Simulation summary

Compound	Space group	Theory	Result
ZrCoRbS3	No. 11	DFT-HSE06	theoretical least direct gap 1.17 eV
Mg3NF3	No. 221	GW (G₀W₀@r2SCAN)	theoretical least direct gap 7.05 eV; quasiparticle weight at valence top 0.81; quasiparticle weight at conduction bottom 0.87
Sr2ScBi2	Ibam	DFT-HSE06	theoretical least direct gap 0.84 eV; theoretical band gap with spin-orbit coupling 0.53 eV
AlBa2H7	No. 15	DFT-r2SCAN	theoretical least direct gap 3.61 eV
SnCd3SF6	No. 160	DFT-r2SCAN	theoretical least direct gap 1.98 eV
FrMnF4·2H2O	No. 15	DFT-HSE06	theoretical least direct gap 4.13 eV; theoretical band gap with spin-orbit coupling 4.13 eV
PbTeI6	No. 163	DFT-r2SCAN	theoretical least direct gap 1.88 eV
ordered Na0.5Li1.5Si3	No. 62	DFT-HSE06	theoretical least direct gap 0.64 eV; theoretical band gap with spin-orbit coupling 0.47 eV
SnCdK2TeSeS2	No. 8	r2SCANh	theoretical least direct gap 2.88 eV; density 4.12 g/cm³
Mg2Al4ZrSiN8	Pm	DFT-r2SCAN	theoretical least direct gap 4.43 eV
Ga3SiCN3	No. 6	DFT-HSE06	theoretical least direct gap 3.82 eV
lithium sulfate (Li2SO4)	No. 63	DFT-HSE06	theoretical least direct gap 8.63 eV; theoretical band gap with spin-orbit coupling 8.31 eV